First-principles data

| Compound | Symmetry | Functional | Result |
|---|---|---|---|
| orthorhombic InAgSbSe₄ | Imma, orthorhombic | r²SCAN+rVV10 | principal component of the electric field gradient at the silver site 1.76 ×10²¹ V/m²; quadrupole asymmetry parameter for silver 0.19; principal component of the electric field gradient at the indium site 4.52 ×10²¹ V/m²; quadrupole asymmetry parameter for indium 0.37; abs(C_Q) for In 84.4 MHz; highest-frequency In NQR line 13.9 MHz |
| monoclinic rubidium lithium plutonium oxide Rb₃LiPu₂O₆ | C2/m, monoclinic | r²SCAN+U | principal component of the electric field gradient at the lithium site 0.18 ×10²¹ V/m²; quadrupole asymmetry parameter for lithium 0.72; abs(C_Q) for Li 0.174 MHz; highest-frequency Li NQR line 0.094 MHz |
| tetragonal ordered Ni₃Sb₀.₅As₀.₅ | P4/mmm, tetragonal | r2SCAN | principal component of the electric field gradient at the antimony site 1.06 ×10²¹ V/m²; quadrupole asymmetry parameter for antimony 0.00; abs(C_Q) for Sb 13.9 MHz; highest-frequency Sb NQR line 4.16 MHz; principal component of the electric field gradient at the arsenic site -0.89 ×10²¹ V/m²; quadrupole asymmetry parameter for arsenic 0.00 |
| Ba2Pd6ZnB | R-3m | r2SCAN | principal component of the electric field gradient at the boron site -0.24 ×10²¹ V/m²; quadrupole asymmetry parameter for boron 0.00; abs(C_Q) for B 0.239 MHz; highest-frequency B NQR line 0.120 MHz |
| Ti3NbZn | C2/m | r2SCAN | principal component of the electric field gradient at the niobium site 3.02 ×10²¹ V/m²; quadrupole asymmetry parameter for niobium 0.85; abs(C_Q) for Nb 23.3 MHz; highest-frequency Nb NQR line 3.65 MHz; principal component of the electric field gradient at the zinc site -1.85 ×10²¹ V/m²; quadrupole asymmetry parameter for zinc 0.92 |
| monoclinic CdK₂P₂O₇ | C2/c, monoclinic | r2SCAN | principal component of the electric field gradient at the potassium site -1.34 ×10²¹ V/m²; quadrupole asymmetry parameter for potassium 0.72; abs(C_Q) for K 1.95 MHz; highest-frequency K NQR line 1.06 MHz; principal component of the electric field gradient at the cadmium site 4.45 ×10²¹ V/m²; quadrupole asymmetry parameter for cadmium 0.25 |
| MgCu4Zn8 | I4/mmm | r2SCAN | principal component of the electric field gradient at the magnesium site 0.01 ×10²¹ V/m²; principal component of the electric field gradient at the copper site -3.29 ×10²¹ V/m²; quadrupole asymmetry parameter for copper 0.36; abs(C_Q) for Cu 17.5 MHz; highest-frequency Cu NQR line 8.92 MHz |
| monoclinic Y-Ag-Al compound Y₃AgAl₃ | C2/m, monoclinic | r2SCAN | principal component of the electric field gradient at the silver site 5.88 ×10²¹ V/m²; quadrupole asymmetry parameter for silver 0.45 |
| tetragonal Co-Pt compound CoPt | I4₁/amd, tetragonal | r2SCAN | principal component of the electric field gradient at the cobalt site 4.45 ×10²¹ V/m²; quadrupole asymmetry parameter for cobalt 0.00; abs(C_Q) for Co 45.2 MHz; highest-frequency Co NQR line 9.68 MHz |
| tetragonal Ni-Pd-Cu-Ga compound NiPdCuGa | I4̄m2, tetragonal | r2SCAN | principal component of the electric field gradient at the gallium site -2.07 ×10²¹ V/m²; quadrupole asymmetry parameter for gallium 0.00; abs(C_Q) for Ga 8.58 MHz; highest-frequency Ga NQR line 4.29 MHz |
| Ca2ScInO | P4/mmm | r2SCAN | principal component of the electric field gradient at the calcium site -1.61 ×10²¹ V/m²; quadrupole asymmetry parameter for calcium 0.66; abs(C_Q) for Ca 1.59 MHz; highest-frequency Ca NQR line 0.325 MHz; principal component of the electric field gradient at the scandium site -2.32 ×10²¹ V/m²; quadrupole asymmetry parameter for scandium 0.00 |
| monoclinic francium nickel oxide FrNiO₂ | C2/m, monoclinic | r²SCAN+U | principal component of the electric field gradient at the francium site 17.6 ×10²¹ V/m²; quadrupole asymmetry parameter for francium 0.49; principal component of the electric field gradient at the nickel site -11.7 ×10²¹ V/m²; quadrupole asymmetry parameter for nickel 0.53; abs(C_Q) for Ni 45.8 MHz; highest-frequency Ni NQR line 24.0 MHz |
| cubic Pd-Ag-Zn compound PdAgZn₄ | F4̄3m, cubic | r2SCAN | principal component of the electric field gradient at the palladium site 0.00 ×10²¹ V/m²; principal component of the electric field gradient at the silver site 0.00 ×10²¹ V/m²; principal component of the electric field gradient at the zinc site -3.68 ×10²¹ V/m²; quadrupole asymmetry parameter for zinc 0.00; abs(C_Q) for Zn 10.8 MHz; highest-frequency Zn NQR line 3.25 MHz |
| tetragonal Mo₂LaGe₂C | P4/mmm, tetragonal | r2SCAN | principal component of the electric field gradient at the lanthanum site -12.1 ×10²¹ V/m²; quadrupole asymmetry parameter for lanthanum 0.00; abs(C_Q) for La 60.4 MHz; highest-frequency La NQR line 12.9 MHz; principal component of the electric field gradient at the molybdenum site 15.7 ×10²¹ V/m²; quadrupole asymmetry parameter for molybdenum 0.67 |
| YbH2P2O7 | C2/c | r2SCAN | principal component of the electric field gradient at the hydrogen site 2.32 ×10²¹ V/m²; quadrupole asymmetry parameter for hydrogen 0.13; abs(C_Q) for H 0.161 MHz; highest-frequency H NQR line 0.126 MHz; principal component of the electric field gradient at the phosphorus site -5.90 ×10²¹ V/m²; quadrupole asymmetry parameter for phosphorus 0.75 |
| rhombohedral CrSn₃P₆O₂₄ | R3, rhombohedral | r2SCAN | principal component of the electric field gradient at the chromium site -0.22 ×10²¹ V/m²; quadrupole asymmetry parameter for chromium 0.00; abs(C_Q) for Cr 0.812 MHz; highest-frequency Cr NQR line 0.406 MHz |